{"compound": "Fr2NiBr5", "space_group": "I4mm", "method": "r2SCAN+U+rVV10", "electron density of states mass [m_e]": 2.8, "effective density of conduction states at 300 K [per cm³]": 1.2e+20, "distance to the next conduction band of its spin [eV]": 4.68, "distance to the conduction bottom of the other spin [eV]": 1.56, "hole mass [m_e]": 2.0, "hole density of states mass [m_e]": 3.1}
{"compound": "Be₃P₂ (beryllium phosphide)", "space_group": "No. 137", "method": "r²SCAN", "electron density of states mass [m_e]": 0.34, "effective density of conduction states at 300 K [per cm³]": 5.1e+18, "distance to the next conduction band [eV]": 0.06, "hole mass [m_e]": 0.38, "hole density of states mass [m_e]": 1.1, "effective density of valence states at 300 K [per cm³]": 3.1e+19}
{"compound": "francium sodium niobium oxide FrNa₂NbO₄", "space_group": "No. 121", "method": "r²SCAN", "electron density of states mass [m_e]": 0.56, "effective density of conduction states at 300 K [per cm³]": 1.1e+19, "distance to the next conduction band [eV]": 1.71, "hole mass [m_e]": 2.6, "hole density of states mass [m_e]": 7.5, "effective density of valence states at 300 K [per cm³]": 5.2e+20}
{"compound": "KPa₂O₅F", "space_group": "No. 123", "method": "r²SCAN", "electron density of states mass [m_e]": 8.0, "effective density of conduction states at 300 K [per cm³]": 5.6e+20, "distance to the next conduction band [eV]": 0.00, "hole mass [m_e]": 0.91, "hole density of states mass [m_e]": 2.2, "effective density of valence states at 300 K [per cm³]": 8.1e+19}
{"compound": "Ba₄Ag₄Si₂Te₉", "space_group": "No. 55", "method": "r2SCAN+rVV10", "electron density of states mass [m_e]": 0.76, "effective density of conduction states at 300 K [per cm³]": 1.7e+19, "distance to the next conduction band [eV]": 0.30, "hole mass [m_e]": 0.34, "hole density of states mass [m_e]": 0.32, "effective density of valence states at 300 K [per cm³]": 4.6e+18}
{"compound": "rubidium lithium protactinium bromide RbLi₂PaBr₈", "space_group": "No. 12", "method": "r2SCAN+rVV10", "electron density of states mass [m_e]": 29, "effective density of conduction states at 300 K [per cm³]": 3.9e+21, "distance to the next conduction band [eV]": 0.23, "hole mass [m_e]": 3.1, "hole mass within layers [m_e]": 4.2, "hole density of states mass [m_e]": 4.0}
{"compound": "Pb(NH3)2Br2", "space_group": "C2/m", "method": "r2SCAN+rVV10", "electron density of states mass [m_e]": 1.5, "effective density of conduction states at 300 K [per cm³]": 4.4e+19, "distance to the next conduction band [eV]": 1.10, "hole mass [m_e]": 2.5, "hole density of states mass [m_e]": 5.4, "effective density of valence states at 300 K [per cm³]": 3.2e+20}
{"compound": "K₃HBr₂", "space_group": "No. 164", "method": "r2SCAN+rVV10", "electron density of states mass [m_e]": 0.43, "effective density of conduction states at 300 K [per cm³]": 7.2e+18, "distance to the next conduction band [eV]": 1.39, "hole mass [m_e]": 6.9, "hole density of states mass [m_e]": 11, "effective density of valence states at 300 K [per cm³]": 9.3e+20}